Calculated properties

Crystal; Space group; Theory; Contraction due to the RPA correction [%]
LiAgO; I4/mmm; derived from r2SCAN and from the RPA on the volume (on r2SCAN's orbitals); -0.2